Computed values

According to HISS, PtMo (#123) has a conventional cell volume (2 atoms) of 29.62 Å³.
At the GGA-PBEsol level, In2NSb (P3m1) shows a conventional cell volume of 175.2 Å³ and a number of formula units Z of 2.
According to r2SCAN+U, Mo₃Ni₂TlCsO₁₂ (#198) has a conventional cell volume (76 atoms) of 1224 Å³ and a volume per atom of 16.11 Å³.
According to OFR2, TiNbIr6 (P4/mmm) has a conventional cell volume of 115.5 Å³, a number of formula units Z of 1 and a volume per atom of 14.44 Å³.